{"formula": "hexagonal indium sesquitelluride (In2Te3)", "sg": "P6_122, No. 178", "xc": "r2SCANh", "cell volume V (Z = 6) [Å³]": 1125, "volume per atom [Å³]": 37.51}